| formula | space group | case | functional | remark | result |
|---|---|---|---|---|---|
| KAuI4O12 | P1 | - | r2SCAN | - | average self-force constant of K 38 N/m; average self-force constant of Au 486 N/m; average self-force constant of I 572 N/m; average self-force constant of O 219 N/m |
| melt-quenched amorphous TeO2 | - | N-on-O substitution (N(O)) | HSE06 | this method missed its lab check; a learned potential made the glass | spread (1σ) across sites of the vertical defect level above Ev for charge 0 to -1 0.18 eV; spread (1σ) across sites of the vertical defect level above Ev for charge -1 to 0 0.22 eV |
| SnCuBiS4 | Imma | - | r²SCAN with spin–orbit coupling | The undoped crystal's own electrons and holes change the coefficient by 10 μV/K or more up to 10²⁰ per cm³ at 300 K, up to 10²⁰ at 600 K and up to 10²¹ at 900 K, and the second set's often at heavier doping and lower temperature too. Those values, of which some even have their sign reversed, hang on the overlap, and on giving electrons and holes the same relaxation time. r2SCAN can close a real gap. HSE06 gives these bands a gap of 0.29 eV | thermoelectric power of the undoped crystal at 300 K with density-of-states scattering -74 μV/K; thermoelectric power of the undoped crystal at 600 K with density-of-states scattering -56 μV/K; thermoelectric power of the undoped crystal at 900 K with density-of-states scattering -66 μV/K |
| BiSb3Se4Te2 | Pm | - | PET-OMat-S+D3(BJ) (machine-learned potential) | - | lowest zone-center optical phonon frequency (negative if imaginary) 37.66 1/cm |
| NiNaRbP2 | Cmcm | - | r2SCAN | - | energy above the convex hull 0.0 meV/atom; cohesive energy 3.22 eV/atom; crystal density 3.43 g/cm^3 |
| Ag2ZnSiS2TeSe | P1 | - | HSE06 | - | computed electronic band gap 1.56 eV |
| TlCdN3O6 | R3 | O vacancy (V(O)), crystallographic site 9b, atomic coordinates (0.11, 0.38, 0.43) | r²SCAN with HSE06 band edges | - | ZPL energy for electron capture by the +1 charge state 2.17 eV; reorganization energy for electron capture by the q = +1 defect 1.18 eV; classical electron capture barrier ΔEb (initial charge +1) 0.21 eV |
| PbCdK2 | Cmcm | - | r2SCAN | without LO-TO splitting | ω_max(Γ) 163 1/cm |
| GaAs(100) (F-43m) with a Gd3BiO3(100) (C2/m) overlayer, coincidence cell 2 | - | - | r²SCAN+rVV10 | - | work of separation (WoS) 1.07 J m⁻²; shortest interatomic distance across the interface 1.90 Å; dipole-induced potential shift at the interface -1.14 eV |
| AlGaTeO6 | P42nm | - | r2SCAN | - | electronic part of the relative permittivity (εel) 3.79; ε0 − ε∞ 7.03; refractive index 1.95; birefringence magnitude 0.077; below-bandgap Fresnel reflectance 0.103; electronic contribution to the polarizability 10.3 Å³ per formula unit |
| Zn12Pd3Ni | P4/mmm | - | r2SCAN | - | volume-normalized absorption cross section of a small nanosphere in water (400–700 nm) 23 μm²/μm³; volume-normalized absorption cross section of a small nanosphere in water (700–1350 nm) 1.9 μm²/μm³ |
| amorphous nickel-iridium-phosphorus (64 at.% Ni, 18 at.% Ir and 18 at.% P) | - | - | r2SCAN | a learned potential made the glass | volumetric mass density 11.1 g/cm^3 |
| olivine MgLiAsO4 | - | holes | HSE06 with spin–orbit coupling | - | peak relaxation-time-normalized power factor at 300 K 8.1 ×10¹⁰ W/(m K² s); peak relaxation-time-normalized power factor at 600 K 18 ×10¹⁰ W/(m K² s); peak relaxation-time-normalized power factor at 900 K 22 ×10¹⁰ W/(m K² s) |
| Cr3N2(10-10) | R-3c | top layer a half-occupied layer of Cr3N2, then Cr3N2 | r2SCAN | - | average surface stress (fxx + fyy)/2 (positive in tension) 0.3 N/m |
| Np8CrS17 | C2/m | - | r2SCAN | - | density of states at the Fermi level 0.11 per eV per atom |
| ZnLa2BaO5 | I4/mcm | - | HSE06 | without LO-TO splitting | ω_max(Γ) 630 1/cm |